DFT results

Task: estimate the the RPA on formation and cohesion (on r²SCAN's orbitals) result for CoNi3Si4 [#11].
Answer: E_coh (RPA) 4.75 eV per atom

Q: What does the RPA on formation and cohesion (on r²SCAN's orbitals) give for Mg2TiS4 [#65]?
A: The E_coh (RPA) is 4.19 eV per atom.

Task: estimate the the RPA on formation and cohesion (on r²SCAN's orbitals) result for Ir4ZnB3 [#47].
Answer: E_coh (RPA) 6.11 eV per atom and RPA energy of formation ΔEf -0.246 eV per atom

Q: What does the RPA on formation and cohesion (on r²SCAN's orbitals) give for L21 ScNi2Sn?
A: The E_coh (RPA) is 4.51 eV per atom.

Task: estimate the the RPA on formation and cohesion (on r²SCAN's orbitals) result for ZrPt8 [#139].
Answer: E_coh (RPA) 6.16 eV per atom